First-principles data

monoclinic Cu<sub>2</sub>Al<sub>2</sub>Te<sub>3</sub>Se (space group C2), Cu-on-Al antisite, in the growth that favours it most; r2SCAN+rVV10 with HSE06 band edges (remark: further charges may be stable); E<sub>f</sub>(q = -2, E<sub>F</sub> = E<sub>VBM</sub>) 2.22 eV
orthorhombic Mg<sub>3</sub>SeS<sub>2</sub> (space group Immm), Mg-site Li, site 2a at 0 0 0; r2SCAN with HSE06 band edges (remark: further charges may be stable); number of unpaired electrons in the 0 charge state 1; number of unpaired electrons in the -1 charge state 0.00
VF3 (space group P21/c); r2SCAN+U; volume magnetization μ<sub>0M</sub> 0.47 T
CsRbAg6Te4 (space group C2/m), +1.6% uniaxial strain along [001], other dimensions held; HSE06 (remark: doubtful: the result may have an error that comes from the set-up or the analysis); hole eff. mass (directional harmonic avg.) 0.673 mₑ
tetragonal Sr<sub>2</sub>PtAgN (space group P4/mmm); HSE06; min. optical phonon freq. at Γ (imag. as negative) 44.00 cm⁻¹
triclinic C<sub>16</sub>H<sub>28</sub>CoN<sub>2</sub>O<sub>8</sub> (space group P-1); r2SCAN+rVV10; magnetic moment at the N site 0.04 Bohr magnetons; magnetic moment at the Co site 2.51 Bohr magnetons
R-3c Al<sub>2</sub>O<sub>3</sub>(01-12) on a P2<sub>1</sub>2<sub>1</sub>2<sub>1</sub> ZnO<sub>2</sub>H<sub>2</sub>(001) substrate; r2SCAN+rVV10 with HSE06 band edges; hole barrier from Al<sub>2</sub>O<sub>3</sub> into ZnO<sub>2</sub>H<sub>2</sub> 0.75 eV; electron barrier from ZnO<sub>2</sub>H<sub>2</sub> into Al<sub>2</sub>O<sub>3</sub> 4.02 eV
Hg2TeBr3 (space group P21/c); r2SCAN+rVV10; hole density-of-states effective mass 4.4 mₑ; hole effective density of states (Nv) at 300 K 2.3e+20 cm⁻³; valence-band separation E<sub>v1</sub> − E<sub>v2</sub> 0.00 eV
tetragonal Be<sub>6</sub>RuO<sub>8</sub> (space group P-42m); r²SCAN; magnetic moment 0.00 μB per atom
rhombohedral Bi<sub>2</sub>TeS<sub>2</sub> (space group R3m); r²SCAN; V/N 29.9 Å³/atom
monoclinic Ca<sub>2</sub>ScHfBi<sub>4</sub> (100) (space group P2/m), terminated by a half-occupied layer of CaSc over Bi; r2SCAN+rVV10; specific surface energy 1.13 J m-2
monoclinic HgBiSbF<sub>8</sub> (space group Cm); r²SCAN; mean high-frequency relative permittivity 3.002; n<sub>∞</sub> (orientational average) 1.733